InGa4AlSb6 [P3m1], -1.5% uniaxial strain along [11-20]; r2SCAN meta-GGA; mean lateral strain ε_lat 0.348 %